At the r2SCAN level, Mn₂ScSi₂Y (space group P4mm, #99) shows a cell volume of 108.4 Å³, a number of atoms in the cell of 6 and a volume per atom of 18.06 Å³.

According to rVV10, In4Se5S3 (space group Cm) has a cell volume V of 617.6 Å³ and a number of formula units Z of 2.

According to MACE-MPA-0 (machine-learned potential), Ga₂O₅Zn₂ (space group R3m, #160) has a conventional cell volume (hexagonal axes, 27 atoms) of 308.4 Å³.

At the PBEsol level, AuY₂Zn (space group Pmma, #51) shows a unit cell volume (8 atoms) of 176.5 Å³.